r2SCAN+U+rVV10 predicts that (H₃O)Fe(AsF₆)₂F [#62] has a theoretical minimum vertical gap between the valence and conduction bands of 2.56 eV.

r2SCAN meta-GGA gives intermetallic Ti₃TaPd₂ [#123] a largest sphere-integrated spin magnetisation of 0.78 Bohr magnetons.

r2SCAN+U shifted to the HSE06 gap gives Ca4NiO6 [R-3c] an E_onset (direct absorption, α = 1/μm) of 3.05 eV, a theoretical absorption onset energy minus bandgap of 0.03 eV, an E_onset (direct absorption, α = 10/μm) of 3.10 eV, an α at 589 nm (direct transitions only) of 0.00 per μm and a η_max of an ideal 0.5 μm thick solar cell (direct transitions only) of 4.1 %.

r2SCAN+D3(BJ) predicts that ordered Ga₀.₅Al₀.₅N [#160] has a theoretical E_g (direct) of 3.268 eV.